Simulation summary

Task: estimate the r2SCAN result for Ca<sub>4</sub>Sr<sub>3</sub> (Immm).
Answer: energy above hull 25 meV/atom, cohesive energy 1.94 eV/atom, states at Fermi level 1.07 per eV per atom, unenhanced Sommerfeld coefficient 17.71 mJ/(mol K²) and density 2.06 g/cm³